DFT results

A V_Ca center in Ca2AgBiS4 (space group Fmm2) (in the growth limit that most favours this defect) was studied in r²SCAN with HSE06 band edges (remark: further charges may be stable), where its formation energy E_f of the defect with charge +2 for a Fermi level at the top of the valence band equals 1.89 eV, its formation energy E_f of the defect with charge -1 for a Fermi level at the top of the valence band equals 1.21 eV and its formation energy E_f of the defect with charge -2 for a Fermi level at the top of the valence band equals 1.49 eV.

Within r²SCAN with HSE06 band edges, K on Ba's site in Ba2NH (space group R-3m) (in the growth that favours it most) is found to have a formation energy E_f of the defect with charge 0 for a Fermi level at the top of the valence band of 1.40 eV and a formation energy E_f of the defect with charge -1 for a Fermi level at the top of the valence band of 2.03 eV.

Within r²SCAN+rVV10 with HSE06 band edges, a Br_S center in AgBiP2S6 (space group P-1) (2i site, fractional coordinates 0.18, 0.82, 0.08, growth regime where this defect forms most readily) is found to have a formation energy E_f of the defect with charge +1 for a Fermi level at the top of the valence band of -0.16 eV and a formation energy E_f of the defect with charge -1 for a Fermi level at the top of the valence band of 2.96 eV.

Antisite K on the Zn sublattice in Ruddlesden-Popper Zn2K3F7 (growth conditions most conducive to defect formation) was studied in r²SCAN with HSE06 band edges (remark: further charges may be stable), where its formation energy E_f of the defect with charge 0 for a Fermi level at the top of the valence band equals 2.03 eV and its formation energy E_f of the defect with charge -1 for a Fermi level at the top of the valence band equals 3.80 eV.

A Sb_Pb center in Rb2PbO3 (space group Pnma) (in the growth limit that most favours this defect) was studied in r²SCAN with HSE06 band edges (remark: further charges may be stable), where its formation energy E_f of the defect with charge +1 for a Fermi level at the top of the valence band equals -1.68 eV.

Within r²SCAN+rVV10 with HSE06 band edges, interstitial H in C10Cl8 (space group P21/c) (in equilibrium with the phases into which the crystal would decompose) is found to have a formation energy E_f of the defect with charge +1 for a Fermi level at the top of the valence band of 0.76 eV, a formation energy E_f of the defect with charge 0 for a Fermi level at the top of the valence band of 1.01 eV and a formation energy E_f of the defect with charge -1 for a Fermi level at the top of the valence band of 2.54 eV.

A V_H center in alpha-CaH2 (4c site at fractional coordinates (0.36, 0.25, 0.43), growth optimized for forming this defect) was studied in r²SCAN with HSE06 band edges (remark: further charges may be stable), where its formation energy E_f of the defect with charge +1 for a Fermi level at the top of the valence band equals -2.32 eV, its formation energy E_f of the defect with charge 0 for a Fermi level at the top of the valence band equals 0.41 eV and its formation energy E_f of the defect with charge -1 for a Fermi level at the top of the valence band equals 4.39 eV.

A Li_Zn center in 10H-ZnS (growth environment in which the defect forms most readily, lattice site 2b (1/3, 2/3, 0.1)) was studied in r²SCAN with HSE06 band edges (remark: further charges may be stable), where its formation energy E_f of the defect with charge +1 for a Fermi level at the top of the valence band equals 1.37 eV and its formation energy E_f of the defect with charge -1 for a Fermi level at the top of the valence band equals 1.52 eV.

A Li_Cd center in ordered Hg0.5Cd0.5Te (space group Pmn2_1) (in the growth limit that most favours this defect) was studied in r²SCAN+rVV10 with HSE06 band edges, where its formation energy E_f of the defect with charge +1 for a Fermi level at the top of the valence band equals 0.91 eV, its formation energy E_f of the defect with charge 0 for a Fermi level at the top of the valence band equals 0.60 eV and its formation energy E_f of the defect with charge -1 for a Fermi level at the top of the valence band equals 0.64 eV.

Ca vacancy in SrCaNF (space group R3m) (in the growth that favours it most) was studied in r²SCAN with HSE06 band edges, where its formation energy E_f of the defect with charge -1 for a Fermi level at the top of the valence band equals 4.66 eV and its formation energy E_f of the defect with charge -2 for a Fermi level at the top of the valence band equals 5.95 eV.

Within r²SCAN+rVV10 with HSE06 band edges, a Cu_Ga center in Cu2Ga2Te3S (space group C2) (in the growth limit that most favours this defect) is found to have a formation energy E_f of the defect with charge 0 for a Fermi level at the top of the valence band of 0.95 eV, a formation energy E_f of the defect with charge -1 for a Fermi level at the top of the valence band of 1.09 eV and a formation energy E_f of the defect with charge -2 for a Fermi level at the top of the valence band of 1.53 eV.

Interstitial H in Sr3Al2As4 (space group C2/c) (in the growth that favours it most) was studied in r²SCAN+rVV10 with HSE06 band edges, where its formation energy E_f of the defect with charge +1 for a Fermi level at the top of the valence band equals 0.95 eV and its formation energy E_f of the defect with charge -1 for a Fermi level at the top of the valence band equals 1.66 eV.

A Li_Zn center in tri-α-PbO2-type ZnTa2O6 (in the growth limit that most favours this defect) was studied in r²SCAN with HSE06 band edges (remark: further charges may be stable), where its formation energy E_f of the defect with charge -1 for a Fermi level at the top of the valence band equals 2.64 eV.

An Au_Zn center in zincite (ZnO) (in the growth limit that most favours this defect) was studied in r²SCAN with HSE06 band edges, where its formation energy E_f of the defect with charge 0 for a Fermi level at the top of the valence band equals 2.90 eV and its formation energy E_f of the defect with charge -1 for a Fermi level at the top of the valence band equals 4.54 eV.

Er on Ca's site in CaB4S7 (space group Pmn21) (in the growth that favours it most) was studied in r²SCAN with HSE06 band edges, where its formation energy E_f of the defect with charge +1 for a Fermi level at the top of the valence band equals -0.56 eV, its formation energy E_f of the defect with charge -1 for a Fermi level at the top of the valence band equals 4.77 eV and its formation energy E_f of the defect with charge -2 for a Fermi level at the top of the valence band equals 8.39 eV.

Within r²SCAN with HSE06 band edges, a La_Ca center in Ca6GaN5 (space group P6_3/mcm) (in the growth limit that most favours this defect) is found to have a formation energy E_f of the defect with charge +1 for a Fermi level at the top of the valence band of -1.36 eV and a formation energy E_f of the defect with charge 0 for a Fermi level at the top of the valence band of 0.24 eV.